compound	symmetry	method	energy above hull [meV/atom]	cohesive energy [eV/atom]	density [g/cm³]	formation energy with spin-orbit coupling [eV/atom]
orthorhombic sodium lead indium bromide NaPbIn₂Br₅	Cmc2₁	r2SCAN+rVV10	51	2.92	4.90	-0.998